Within r2SCAN+D3(BJ)-ATM, InLiKCsCl6 (P3m1, No. 156) is found to have a volume of the conventional unit cell (10 atoms) of 272.9 Å³ and a volume per atom of 27.29 Å³.
Within PET-MAD-S 1.6 (machine-learned potential), ScRh6C2Se2 (Pm) is found to have a volume of the conventional unit cell of 159.1 Å³ and a number of atoms in the cell of 11.
Within MACE-MPA-0+D3(BJ) (machine-learned potential), Cd2AgCuBa2S5 (Cm, No. 8) is found to have a volume of the conventional unit cell (22 atoms) of 513.0 Å³.
Ni2ZnSn2Pb2 (Cm) was studied in HISS, where its volume of the conventional unit cell equals 285.1 Å³ and its number of atoms in the cell equals 14.
Within DFT-LDA, Nb3Ti3C4 (P3m1, No. 156) is found to have a volume of the conventional unit cell (Z = 1) of 122.4 Å³ and a volume per atom of 12.24 Å³.
Within PET-OMat-S (machine-learned potential), Pd5Ge (R32, No. 155) is found to have a volume of the conventional unit cell (hexagonal axes, Z = 3) of 274.4 Å³ and a volume per atom of 15.24 Å³.
Sr2Pt7In12 (P-6) was studied in r²SCAN, where its volume of the conventional unit cell equals 455.5 Å³ and its number of formula units Z equals 1.
Within r2SCAN+rVV10, CuNa2SbS4 (I-42m, No. 121) is found to have a volume of the conventional unit cell of 382.1 Å³, a number of formula units Z of 2 and a volume per atom of 23.88 Å³.